Calculated properties

1. La2MgPd3As4 (P-4m2): r2SCAN La-site V_zz 2.62 ×10²¹ V/m², η of the EFG at La 0.26, magnitude of C_Q(La) 13.0 MHz, highest nuclear quadrupole resonance frequency of lanthanum 2.77 MHz, Mg-site V_zz -0.06 ×10²¹ V/m², η of the EFG at Mg 0.00
2. Y4Rh3Si (Pmm2): r2SCAN Si-site V_zz -0.57 ×10²¹ V/m², η of the EFG at Si 0.93
3. rhombohedral Hf2NiV3 (R-3m): r2SCAN Hf-site V_zz -13.6 ×10²¹ V/m², η of the EFG at Hf 0.00, magnitude of C_Q(Hf) 1108 MHz, highest nuclear quadrupole resonance frequency of hafnium 237 MHz, V-site V_zz -2.25 ×10²¹ V/m², η of the EFG at V 0.26
4. orthorhombic FrHO8P2Zn2 (Cmce): r2SCAN Fr-site V_zz -7.60 ×10²¹ V/m², η of the EFG at Fr 0.86, Zn-site V_zz -1.63 ×10²¹ V/m², η of the EFG at Zn 0.07, magnitude of C_Q(Zn) 4.80 MHz, highest nuclear quadrupole resonance frequency of zinc 1.44 MHz
5. orthorhombic InMg2N4Nb (Pmn2_1): r2SCAN Mg-site V_zz 0.44 ×10²¹ V/m², η of the EFG at Mg 0.88, magnitude of C_Q(Mg) 2.13 MHz, highest nuclear quadrupole resonance frequency of magnesium 0.573 MHz, In-site V_zz -4.01 ×10²¹ V/m², η of the EFG at In 0.28
6. CuAg8Ga2 (C2/m): r2SCAN Cu-site V_zz 0.55 ×10²¹ V/m², η of the EFG at Cu 0.42, magnitude of C_Q(Cu) 2.94 MHz, highest nuclear quadrupole resonance frequency of copper 1.51 MHz, Ga-site V_zz -2.26 ×10²¹ V/m², η of the EFG at Ga 0.07
7. CsK2TaPo4 (I-42m): r2SCAN+rVV10 Cs-site V_zz -7.56 ×10²¹ V/m², η of the EFG at Cs 0.00, magnitude of C_Q(Cs) 0.627 MHz, highest nuclear quadrupole resonance frequency of cesium 0.134 MHz, K-site V_zz -2.00 ×10²¹ V/m², η of the EFG at K 0.28
8. triclinic AlBr6K (P1): r2SCAN+rVV10 K-site V_zz 0.68 ×10²¹ V/m², η of the EFG at K 0.83, magnitude of C_Q(K) 0.991 MHz, highest nuclear quadrupole resonance frequency of potassium 0.549 MHz, Al-site V_zz 0.93 ×10²¹ V/m², η of the EFG at Al 0.67
9. orthorhombic F2Mg2O3Se (Pnma): r2SCAN Mg-site V_zz 0.23 ×10²¹ V/m², η of the EFG at Mg 0.22, magnitude of C_Q(Mg) 1.09 MHz, highest nuclear quadrupole resonance frequency of magnesium 0.324 MHz, Se-site V_zz -37.9 ×10²¹ V/m², η of the EFG at Se 0.00
10. CoV3Sb2(PO4)6 (P1): r2SCAN+U Co-site V_zz 8.31 ×10²¹ V/m², η of the EFG at Co 0.04, magnitude of C_Q(Co) 84.4 MHz, highest nuclear quadrupole resonance frequency of cobalt 18.1 MHz
11. tetragonal Au2CaF12 (P-4m2): r2SCAN+rVV10 Ca-site V_zz -0.59 ×10²¹ V/m², η of the EFG at Ca 0.00, magnitude of C_Q(Ca) 0.578 MHz, highest nuclear quadrupole resonance frequency of calcium 0.124 MHz
12. triclinic C9H9NO3 (P-1): r2SCAN+rVV10 N-site V_zz -2.47 ×10²¹ V/m², η of the EFG at N 0.44, magnitude of C_Q(N) 1.22 MHz, highest nuclear quadrupole resonance frequency of nitrogen 1.05 MHz
13. CsFeIrO6 (P312): r2SCAN+U Cs-site V_zz -3.32 ×10²¹ V/m², η of the EFG at Cs 0.00, magnitude of C_Q(Cs) 0.275 MHz, highest nuclear quadrupole resonance frequency of cesium 0.059 MHz, Fe-site V_zz -0.57 ×10²¹ V/m², η of the EFG at Fe 0.00
14. tetragonal BaIn2PdSi (I4mm): r2SCAN Ba-site V_zz 8.26 ×10²¹ V/m², η of the EFG at Ba 0.00, magnitude of C_Q(Ba) 47.1 MHz, highest nuclear quadrupole resonance frequency of barium 23.6 MHz, Pd-site V_zz -4.30 ×10²¹ V/m², η of the EFG at Pd 0.00
15. orthorhombic PdPt2Si (Cmcm): r2SCAN Pd-site V_zz -5.01 ×10²¹ V/m², η of the EFG at Pd 0.58, magnitude of C_Q(Pd) 80.0 MHz, highest nuclear quadrupole resonance frequency of palladium 22.7 MHz, Si-site V_zz 1.60 ×10²¹ V/m²
16. monoclinic Cl8In3K2 (C2/m): r2SCAN+rVV10 K-site V_zz -1.63 ×10²¹ V/m², η of the EFG at K 0.18, magnitude of C_Q(K) 2.38 MHz, highest nuclear quadrupole resonance frequency of potassium 1.20 MHz